DFT results

We ran r2SCAN on Sr$_2$SiN$_2$ in Cmce and found that its C44 is 40.2 GPa, its C55 is 8.3 GPa and its C66 is 44.5 GPa.
When Hf2Fe3Ir in P63/mmc is calculated with r²SCAN + spin-orbit coupling, the orbital contribution to the Hf magnetic moment with spins oriented along the c axis is -0.008 μB, the orbital contribution to the Fe magnetic moment with spins oriented along the c axis is 0.059 μB and the local orbital moment on Fe for spin quantisation along the a axis is 0.083 μB.